First-principles data

When orthorhombic gadolinium cuprate (Gd$_{2}$CuO$_{4}$) in Cmce (at 300 K) is calculated with r2SCAN meta-GGA, the heat-carrier mean free path (median) is 18 nm, the v$_{median}$ of heat-carrying phonons is 2.8 km/s and the τ$_{median}$ of heat-conducting phonons is 6.5 ps.